DFT results

BeCdGe2As4 [I-4, No. 82] (+2% uniaxial deformation along [001], cell otherwise fixed) was studied in DFT (PBEsol), where its theoretical lowest direct band-gap energy E_dir equals 0.213 eV.
Within DFT (r2SCAN), La3Mg5Ag2 [P4/mbm, No. 127] is found to have a bulk resistivity times mean free path along the axis where the product is largest of 64.9 ×10⁻¹⁶ Ω m² and a charge-current spin polarization Pj of 4 %.
Within r2SCAN+rVV10 with HSE06 band edges, a manganese substitutional on gallium (Mn(Ga)) in In7GaP8 [F-43m, No. 216] is found to have an acceptor level (-1/0) above Ev of 0.18 eV and an acceptor level (-1/0) below Ec of 1.22 eV.
Neutral cadmium on the mercury site (Cd(Hg)) in CdHgZn2Te4 [Amm2, No. 38] (32-atom cell, μi = μi(pure element)) was studied in DFT (PBEsol), where its ΔEf equals -0.47 eV.